According to r2SCAN meta-GGA, the (100) surface of Hf2MoSi2 [P4/mbm] (9.9 Å film) has an average distance from each atom to its closest neighbor of 2.554 angstrom, a geometric slab thickness excluding atomic radii of 8.634 angstrom and a min. internuclear distance of 2.407 angstrom. According to r2SCAN meta-GGA, CuNb3O8 [#14] has a one-dimensional r.m.s. amplitude of vibration of copper atoms at 298 K of 0.112 angstrom, a one-dimensional r.m.s. amplitude of vibration of niobium atoms at 298 K of 0.069 angstrom and a one-dimensional r.m.s. amplitude of vibration of oxygen atoms at 298 K of 0.083 angstrom.